Computed values

When MgCd2HgSe4 in I-42m, #121 is calculated with r2SCAN, the CBM effective mass is 0.11 m_0.
When Ca2Pt5P2 in P4/mmm is calculated with r2SCAN, the principal EFG component V_zz at the P site is 4.92 ×10²¹ V/m² and the phosphorus electric field gradient (EFG) asymmetry parameter is 0.00.
When Ba4YBi2TaO12 in Cm, #8 is calculated with the Bethe-Salpeter equation (on r2SCAN's bands, from G0W0's gap), the calculated excitation energy of the lowest bright exciton (using the G0W0 quasiparticle gap) is 2.39 eV.
We ran r2SCAN on MgZr2Ag in P4mm, #99 and found that its closest Mg–Ag contact distance is 2.83 angstrom, its closest Zr–Ag contact distance is 3.04 angstrom and its minimum Zr–Zr interatomic distance is 3.13 angstrom.